Computed values

With r2SCAN+rVV10, we obtain for BaCaAgBi (F-43m) an energy separation ΔE to the next valence band of 1.60 eV.
Calculations on Li3PtRh3O8 (R-3m) with r2SCAN meta-GGA yield an energy separation ΔE to the next valence band of 0.13 eV.
Calculations on ZnYRbCl6 (P-31c) with r2SCAN+rVV10 yield an energy separation ΔE to the next valence band of 0.00 eV.
Calculations on Pt3Ca2O8 (R-3m) with r2SCAN meta-GGA yield an energy separation ΔE to the next valence band of 0.77 eV.
With r2SCAN meta-GGA, we obtain for LiTl2Rh3F12 (R-3m) an energy separation ΔE to the next valence band of 0.07 eV.
With r2SCAN+rVV10, we obtain for C8H14 (P21/c) an energy separation ΔE to the next valence band of 0.00 eV.
With r2SCAN+rVV10, we obtain for C13H11N3O2S (P-1) an energy separation ΔE to the next valence band of 0.13 eV.
Calculations on ordered Rb0.6Li0.4F (I4/mmm) with r2SCAN meta-GGA yield an energy separation ΔE to the next valence band of 0.00 eV.
Calculations on TbSb2O4Cl (P4/mmm) with r2SCAN meta-GGA yield an energy separation ΔE to the next valence band of 0.86 eV.
Calculations on C14H10BrN3 (Cc) with r2SCAN+rVV10 yield an energy separation ΔE to the next valence band of 0.00 eV.
Calculations on KLaPdO3 (C2/m) with r2SCAN meta-GGA yield an energy separation ΔE to the next valence band of 0.12 eV.
With r2SCAN meta-GGA, we obtain for Cs2Al2Sb2O7 (P-3m1) an energy separation ΔE to the next valence band of 0.00 eV.
Calculations on CdMgCs2As2 (P-4m2) with r2SCAN+rVV10 yield an energy separation ΔE to the next valence band of 0.00 eV.
Calculations on NbHSe2 (R3m) with r2SCAN+rVV10 yield an energy separation ΔE to the next valence band of 0.69 eV.
Calculations on ZnIn2SnO6 (R3) with r2SCAN meta-GGA yield an energy separation ΔE to the next valence band of 0.00 eV.
Calculations on RbAgBeBr4 (P21/m) with r2SCAN+rVV10 yield an energy separation ΔE to the next valence band of 0.16 eV.